{"formula": "trigonal Al2GaNi2", "sg": "P-3m1, No. 164", "case": "gap: HSE06, wavelength: 193, period: 100, width: 30, height: 150", "xc": "PBEsol, with independent particles", "film's refractive index n at 193 nm": 1.36, "film's extinction coefficient k at 193 nm": 2.31}